First-principles data

formula  symmetry  case  theory  remark  result
Ni4NbV3  I4/mmm  -  DFT (PBEsol)  -  min. optical phonon freq. at Γ (imag. as negative) 85.68 1/cm
BiTeO4  Cc  n-type carriers  r²SCAN + SOC  -  S at carrier concentration 1e+18 cm⁻³ and T = 600 K -667 uV/K; S at carrier concentration 1e+19 cm⁻³ and T = 600 K -470 uV/K; S at carrier concentration 1e+20 cm⁻³ and T = 600 K -281 uV/K; S at carrier concentration 1e+21 cm⁻³ and T = 600 K -118 uV/K
K2MgSiS4  I-42m  -  vdW-DF-C09  -  min. optical phonon freq. at Γ (imag. as negative) 108.4 1/cm
nickel ultraphosphate (NiP4O11)  P-1  -  r²SCAN+U  -  hole eff. mass (14° from ab-plane normal) 2.2 m_e; hole effective mass at 11° from [1−10] 4.3 m_e
RbHgClF2  P4/mmm  -  DFT (r2SCAN)  -  electric field gradient (EFG) Vzz at rubidium nuclei 2.34 ×10²¹ V/m²; asymmetry parameter η of the Rb EFG tensor 0.00; Rb quadrupolar coupling magnitude 7.56 MHz; highest Rb NQR frequency 3.78 MHz; electric field gradient (EFG) Vzz at chlorine nuclei 15.0 ×10²¹ V/m²; asymmetry parameter η of the Cl EFG tensor 0.00
CuInSnSe4  I-4  -  r²SCAN+rVV10  -  root-mean-square displacement of Cu along one axis at 298 K 0.141 Å; root-mean-square displacement of In along one axis at 298 K 0.117 Å; root-mean-square displacement of Sn along one axis at 298 K 0.113 Å; root-mean-square displacement of Se along one axis at 298 K 0.117 Å
KBiTeO6  P312  -  hybrid DFT (HSE06)  -  calculated electronic band gap 3.09 eV
YInBr4  C2/m  -  r²SCAN+rVV10 shifted to the HSE06 gap  -  n(589 nm) nearly ⊥ bc 2.02; refractive index along the b axis at 589 nm 2.09; refractive index at 589 nm at 3° to the c axis 2.22
Na2GeOS2  Cmc21  -  DFT (r2SCAN)  -  Ge quadrupolar coupling magnitude 45.5 MHz; highest Ge NQR frequency 7.49 MHz; electric field gradient (EFG) Vzz at oxygen nuclei 11.4 ×10²¹ V/m²; asymmetry parameter η of the O EFG tensor 0.80; O quadrupolar coupling magnitude 7.09 MHz; highest O NQR frequency 1.94 MHz
beta-gallium(III) oxide  -  V_Ga center, 4i site at (0.09, 0, 0.29)  r²SCAN with HSE06 band edges  further charges may be stable  zero-phonon line energy E_ZPL for capture of an electron by the defect with charge -2 2.16 eV; mean energy of the phonons coupled to electron capture by a center of charge -2 59 meV
Fr2LiTlCl6  Fm-3m  -  r²SCAN+rVV10 shifted to the HSE06 gap  -  direct absorption onset at α = 10 μm⁻¹ 3.77 eV; α at 589 nm (direct transitions only) 0.00 per μm; ideal PCE at 0.5 μm absorber thickness (direct transitions only) 3.8 %
BaSrMgB2S6  Cm  -2% biaxial strain in the (100) plane  PET-MAD-S 1.6 (machine-learned potential)  -  strain energy per atom 6.259 meV atom⁻¹; mean in-plane normal stress in the tension-positive convention -2.367 GPa
Ga4Al2As5P  Cm  -  DFT (PBEsol)  -  harmonic average of the effective mass of holes over crystal directions 0.183 m_e; Hill-averaged shear modulus GH 42.14 GPa; VRH Young's modulus 105.9 GPa; highest Gamma-point phonon wavenumber of the calculated cell 370.7 1/cm; enthalpy of mixing ΔH_mix from the Cmc21 end members Ga2AlP3 and Ga2AlAs3 6.505 meV atom⁻¹; νH 0.256
melilite-type Sr2ZnGe2OS6  -  (211) slab  r²SCAN+rVV10  -  E_surf 0.68 J m⁻²
NiSiTe  Pca21  -  HSE06 + SOC  -  intrinsic conductivity per unit relaxation time (σ/τ) at room temperature 44 ×10¹⁸ per Ω m s; intrinsic conductivity per unit relaxation time (σ/τ) at T = 600 K 48 ×10¹⁸ per Ω m s; intrinsic conductivity per unit relaxation time (σ/τ) at T = 900 K 54 ×10¹⁸ per Ω m s
CaAuP  P63/mmc  -  BEEF-vdW  -  min. optical phonon freq. at Γ (imag. as negative) 52.18 1/cm